{"formula": "SrO(001) with a K(110) overlayer", "xc": "r²SCAN+rVV10", "remark": "this method failed a lab check: a work of adhesion's change between two substrates", "W_sep [J/m^2]": 0.23, "effective work of adhesion min(W_sep, 2γ_metal) [J/m^2]": 0.23}
{"formula": "K₂HgSn", "sg": "Cmcm, #63", "xc": "r2SCAN meta-GGA", "rigidity modulus [GPa]": 8, "Young's modulus (Y) [GPa]": 21}
{"formula": "Cs₂RbTl₂Br₇", "sg": "I4/mmm, #139", "xc": "r²SCAN+rVV10", "thallium 6s density of states at the Fermi energy per eV per thallium atom": 0.42, "thallium 6p density of states at the Fermi energy per eV per thallium atom": 0.055, "bromine 4p density of states at the Fermi energy per eV per bromine atom": 0.17}
{"formula": "InN", "sg": "F-43m", "case": "+0.8% biaxial strain in the (001) plane", "xc": "vdW-DF2", "lowest zone-centre optic mode frequency (negative when imaginary) [cm^-1]": 399.6}
{"formula": "V₁₂RuSi₃", "sg": "Pmmm, #47", "xc": "r2SCAN meta-GGA", "rigidity modulus [GPa]": 98.5, "Young's modulus (Y) [GPa]": 256, "Poisson coefficient": 0.30, "density ρ [g/cm³]": 6.40, "B [GPa]": 215, "Ranganathan–Ostoja-Starzewski anisotropy index": 0.04}
{"formula": "Pb₃SnSeSTe₂", "sg": "Pm, #6", "case": "ordered, space group Pm, 40% unlike pairs", "xc": "GGA-PBEsol", "mean atomic volume [Å^3/atom]": 29.6}
{"formula": "SrHfSiO5", "sg": "C2/c", "xc": "r2SCAN meta-GGA", "B0 [GPa]": 124}
{"formula": "SnRuSbO₆", "sg": "P4₂nm, #102", "xc": "r2SCAN meta-GGA", "1D u_rms(Sn) at 0 K [Å]": 0.029, "1D u_rms(Ru) at 0 K [Å]": 0.028, "1D u_rms(Sb) at 0 K [Å]": 0.028, "1D u_rms(O) at 0 K [Å]": 0.053}
{"formula": "Rb₂K₂HgSb₂", "sg": "R3̄m, #166", "xc": "r²SCAN+rVV10", "remark": "without LO-TO splitting", "maximum zone-center phonon frequency (no LO-TO splitting) [cm^-1]": 190}
{"formula": "Sr₂Y₃Te₆", "sg": "C2/m, #12", "xc": "r²SCAN+rVV10", "ρλ along the worst axis [×10⁻¹⁶ Ω m²]": 51.3}
{"formula": "CaZrPt₂Ga₂", "sg": "P3̄m1, #164", "xc": "r2SCAN meta-GGA", "L*": 71, "CIELAB red-green coordinate a*": 1, "CIELAB yellow-blue coordinate b*": -7, "chroma (C*ab)": 8}
{"formula": "monoclinic BiScO₃", "xc": "HSE06 hybrid DFT", "calculated bandgap energy [eV]": 3.89}